Simulation summary

RbCuTeS3 in Pmn21 / DD-r2SCANH with spin-orbit coupling / minimum direct energy gap less the fundamental gap with the dielectric-dependent hybrid DD-r²SCANH 0.02 eV